Computed values

Formula & Space group & Method & Average electron effective mass [m₀] \\
\hline
K$_{2}$PtF$_{4}$Cl$_{2}$ & I4/mmm & r2SCAN-L & 0.73 \\
Sr$_{2}$AgF$_{6}$ & P$\bar{1}$ & r2SCAN meta-GGA & 9.00 \\